DFT (r2SCAN) gives SrAlTaO5 (C2/c, no. 15) (at 600 K) a phonon thermal conductivity in the a direction inside one 100 nm grain of 2.2 W/(m K), a κ_L along b in a single 100 nm grain of 1.6 W/(m K) and an intragranular κ_lat along the c axis (grain size 100 nm) of 2.4 W/(m K).

DFT (r2SCAN) gives a neutral vacancy on the C sublattice (next to 4 Nb and 2 Ti) in TaNb4TiC3 (Cm, no. 8) (36-atom cell, from the pure elements) an E_form of 2.96 eV.

DFT (r2SCAN) gives HfNbB3 (Cmcm, no. 63) an optical absorption per unit volume of a small spherical particle in water between 400 and 700 nm of 13 μm²/μm³ and an optical absorption per unit volume of a small spherical particle in water between 700 and 1350 nm of 5.0 μm²/μm³.

DFT (r2SCAN) predicts that Fe2Ni8Ir (C2/m) has an unsigned on-site spin magnetic moment (Fe, w/ SOC) of 3.12 μB, an unsigned on-site spin magnetic moment (Ni, w/ SOC) of 0.79 μB, an unsigned on-site spin magnetic moment (Ir, w/ SOC) of 0.58 μB and a net spin moment μ_S from a spin-orbit calculation of 12.37 μB per formula unit.